## amorphous ZnO-GeO$_2$-In$_2$O$_3$ (molar ratio 72.7:20.3:7)
r2SCAN+rVV10 results
remark: a learned potential made the glass
harmonic lattice specific heat C$_V$ at 500 K: 0.544 J g⁻¹ K⁻¹
harmonic lattice specific heat C$_V$ at 600 K: 0.560 J g⁻¹ K⁻¹

## cubic Y$_2$O$_3$, pair made of calcium incorporated on the yttrium sublattice and nitrogen incorporated on the oxygen sublattice
HSE06 results
remark: the host may rearrange around Ca_Y–N_O(+5); Ca_Y–N_O(+5) may not be converged
total magnetization for charge state q = +5: 1 Bohr magnetons

## monoclinic MnCeLi$_2$Cl$_8$ (space group #10)
r2SCAN+U+rVV10 results
energy above the convex hull: 42 meV atom⁻¹
density: 2.87 g/cc

## Mn3Ni (space group Fm-3m)
r²SCAN results
absorptive part of the interband relative permittivity at 3 eV: 20
absorptive part of the interband relative permittivity at 5 eV: 7.0

## bixbyite In2O3 (space group Ia-3), Mg on In's site next to Mg on In's site
HSE06 results
remark: the host may rearrange around Mg_In–Mg_In(+1)
(+/0) CTL above the VBM: 0.46 eV
(+/0) CTL below the CBM: 2.14 eV

## orthorhombic InCd$_2$Au$_2$CuY$_3$ (space group #38)
r²SCAN results
4d-projected electron count per Cd site in the occupied bands: 9.9
band center ε_4d − E$_F$ of occupied Cd states: -8.98 eV
5s-projected electron count per In site in the occupied bands: 1.3
band center ε_5s − E$_F$ of occupied In states: -5.83 eV
5p-projected electron count per In site in the occupied bands: 2.7
band center ε_5p − E$_F$ of occupied In states: -2.53 eV

## tetragonal ZnSnP$_2$(100) on a cubic ZnS(100) substrate, fit 2
r2SCAN+rVV10 with dielectric-dependent hybrid r2SCAN band edges results
remark: not checked against measurements
valence band offset of ZnSnP$_2$ with respect to ZnS: 1.86 eV
conduction band offset of ZnSnP$_2$ with respect to ZnS: -0.32 eV

## tetragonal RhFe$_5$ (space group #123)
r²SCAN results
absorptive part of the interband relative permittivity at 0.5 eV: 54
absorptive part of the interband relative permittivity at 0.75 eV: 42
absorptive part of the interband relative permittivity at 1 eV: 27
absorptive part of the interband relative permittivity at 1.25 eV: 23
absorptive part of the interband relative permittivity at 1.5 eV: 22
absorptive part of the interband relative permittivity at 2 eV: 22

## monoclinic Ru$_2$PbLiO$_8$ (space group #12)
HSE06 results
calculated spin-resolved band gap (one channel): 2.33 eV

## kaliochalcite (Cu$_2$KH$_3$S$_2$O$_{10}$)
r2SCAN and HSE06 results
remark: has imaginary modes
ion-clamped dielectric constant: 2.75
refractive index: 1.66
birefringence Δn: 0.091
reflectivity below the band gap: 0.061
optical polarizability: 16.7 Å³ per formula unit
highest LO frequency of the IR-active modes: 3559 cm^-1

## trigonal VCrCsCl$_6$ (space group #149)
r2SCAN+U+rVV10 results
saturation magnetization: 0.26 T

## orthorhombic PbFeO$_4$B (space group #62)
r²SCAN results
formation energy per atom: -1.92 eV per atom

## triclinic Mo$_2$AlLiO$_8$ (space group #2)
r²SCAN results
slope of E$_g$(T) at 300 K from lattice expansion alone: 0.12 meV/K
implicit (lattice dilation) part of the zero-point bandgap correction: 21 meV
lattice-expansion term of the band-gap renormalisation at 300 K: 52 meV

## triclinic InAuSe$_2$ (space group #1)
r²SCAN results
density: 7.102 g/cc
average nearest-neighbor distance: 2.506 Å
a-axis length: 4.382 Å
lattice parameter b: 7.005 Å
cell parameter along the c axis: 7.242 Å
mean separation ⟨d⟩ between selenium and its 3 closest neighbors: 2.590 Å

## CaCuO2 (space group Cmcm)
r²SCAN results
conduction-band effective mass: 2.50 m_e

## BiScSe3 (space group R3m)
r2SCAN+rVV10 results
magnitude of e²qQ/h at the Bi site: 1.82 MHz
highest Bi NQR frequency: 0.303 MHz

## hexagonal La$_2$O$_3$ (space group #164), pair made of nitrogen incorporated on the oxygen sublattice and a missing oxygen atom
r²SCAN results
remark: N_O–v_O(+6) has rearranged away from the named sites; N_O–v_O(+6) may not be converged; a level of N_O–v_O may be missing
metastable (6+/5+) CTL above the VBM: 1.08 eV

## tetragonal Sn$_2$InAs (space group #122), (1 1 2) face
r2SCAN+rVV10 results
surface formation energy: 0.54 J/m2

## tetragonal Fe$_4$NaB$_4$ (space group #86), (2 1 0) face
r²SCAN results
surface formation energy: 1.79 J/m2

## orthorhombic HgCeCs$_2$Cl$_6$ (space group #59)
r2SCAN+rVV10 results
average volume per atom: 38.5 Å3/atom

## willemite (Zn$_2$SiO$_4$), (21$\bar{3}$1) face, top layer Zn, then Zn and 3 O
r²SCAN results
energy of filled surface states above the top of the valence band: 0.63 eV
half the trace of the surface stress tensor (tensile positive): -0.2 N/m

## cubic GaMn$_2$Ti (space group #225), at the lattice parameters of WMn$_2$Ga
r²SCAN results
remark: doubtful
softest optical mode frequency at q = 0 (negative if unstable): 185.0 cm^-1

## tetragonal Al$_2$PtIr$_2$FeTi$_2$ (space group #115)
LAK results
remark: doubtful: it includes the strain energy of another functional's geometry
formation energy per atom: -0.89 eV per atom

## Na5Mg2Tl4 (space group P2/m)
r²SCAN results
plasma frequency ω$_p$: 4.54 eV
root mean square (RMS) electron velocity on the Fermi surface: 7.54 ×10⁵ m/s
ρ$_{0λ}$ product: 19.4 ×10⁻¹⁶ Ω m²
ħω_p,min: 2.97 eV
Drude plasma energy (maximum over directions): 6.30 eV
ρλ along the most favorable axis: 10.9 ×10⁻¹⁶ Ω m²